{"compound": "Ni3RhAl4", "space_group": "No. 229", "method": "PBE", "unit-cell volume [Å³]": 201.1, "number of formula units Z": 2}
{"compound": "Co2Ni3Pt5Cu6", "space_group": "No. 1", "method": "r2SCAN", "conventional cell volume [Å³]": 202.7, "number of atoms in the cell": 16, "volume per atom [Å³]": 12.67}